DFT results

Q: What does r2SCAN meta-GGA give for As2GaIn (P3m1)?
A: The unit cell volume is 102.4 Å³, the number of formula units Z is 1 and the volume per atom is 25.61 Å³.

Task: estimate the r2SCAN meta-GGA result for Hf4SeS (Amm2).
Answer: unit cell volume 241.4 Å³, number of formula units Z 2 and volume per atom 20.11 Å³

Task: estimate the HSE06 hybrid DFT result for MnAlF5 (Immm).
Answer: unit cell volume (14 atoms) 172.3 Å³ and volume per atom 12.31 Å³

Task: estimate the DFT (PBE) result for TiMoIrAg (Pmm2).
Answer: unit cell volume 62.89 Å³ and number of formula units Z 1